Simulation summary

[r²SCAN] praseodymium indate perovskite (PrInO3): vibrational entropy (50 K) = 9.0 J/(mol K), vibrational entropy (100 K) = 32.0 J/(mol K), vibrational entropy (200 K) = 79.0 J/(mol K), vibrational entropy (298 K) = 116.5 J/(mol K), vibrational entropy (600 K) = 195.0 J/(mol K), vibrational entropy (1000 K) = 256.5 J/(mol K)
[r²SCAN+rVV10] Cs2NaErCl6 (space group Fm-3m): vibrational entropy (50 K) = 89 J/(mol K), vibrational entropy (100 K) = 197 J/(mol K), vibrational entropy (200 K) = 343 J/(mol K), vibrational entropy (298 K) = 437 J/(mol K), vibrational entropy (600 K) = 607 J/(mol K), vibrational entropy (1000 K) = 734 J/(mol K)
[r²SCAN+U+rVV10] cesium trichlorocobaltate(II) (CsCoCl3) (space group P63/mmc): vibrational entropy (50 K) = 30.5 J/(mol K), vibrational entropy (100 K) = 78.0 J/(mol K), vibrational entropy (200 K) = 148.5 J/(mol K), vibrational entropy (298 K) = 195.0 J/(mol K), vibrational entropy (600 K) = 280.0 J/(mol K), vibrational entropy (1000 K) = 343.0 J/(mol K)
[r²SCAN] BeSiAsP (space group I212121): vibrational entropy (50 K) = 3.6 J/(mol K), vibrational entropy (100 K) = 17.2 J/(mol K), vibrational entropy (200 K) = 48.8 J/(mol K), vibrational entropy (298 K) = 77.2 J/(mol K), vibrational entropy (600 K) = 138.0 J/(mol K), vibrational entropy (1000 K) = 186.8 J/(mol K)
[r²SCAN+U] Ba2NiO4 (space group I4/mmm): vibrational entropy (50 K) = 13.3 J/(mol K), vibrational entropy (100 K) = 49.7 J/(mol K), vibrational entropy (200 K) = 123.2 J/(mol K), vibrational entropy (298 K) = 180.6 J/(mol K), vibrational entropy (600 K) = 294.0 J/(mol K), vibrational entropy (1000 K) = 381.5 J/(mol K)
[r²SCAN] MgCr5Se8 (space group F-43m): vibrational entropy (50 K) = 50 J/(mol K), vibrational entropy (100 K) = 154 J/(mol K), vibrational entropy (200 K) = 336 J/(mol K), vibrational entropy (298 K) = 462 J/(mol K), vibrational entropy (600 K) = 697 J/(mol K), vibrational entropy (1000 K) = 874 J/(mol K)
[r²SCAN+rVV10] CuHg2AlSe4 (space group I-4): vibrational entropy (50 K) = 71.2 J/(mol K), vibrational entropy (100 K) = 148.0 J/(mol K), vibrational entropy (200 K) = 260.0 J/(mol K), vibrational entropy (298 K) = 332.8 J/(mol K), vibrational entropy (600 K) = 468.0 J/(mol K), vibrational entropy (1000 K) = 569.6 J/(mol K)
[r²SCAN] Ba3MgGeN4 (space group Pnna): vibrational entropy (50 K) = 30.6 J/(mol K), vibrational entropy (100 K) = 83.7 J/(mol K), vibrational entropy (200 K) = 174.6 J/(mol K), vibrational entropy (298 K) = 243.9 J/(mol K), vibrational entropy (600 K) = 385.2 J/(mol K), vibrational entropy (1000 K) = 496.8 J/(mol K)